Computed values

r2SCAN predicts that RaAu in P63/mmc, no. 194 has a unit cell volume of 160.1 Å³ and a number of formula units Z of 2.

r²SCAN+U gives LuVO3 perovskite a unit cell volume (20 atoms) of 219.0 Å³.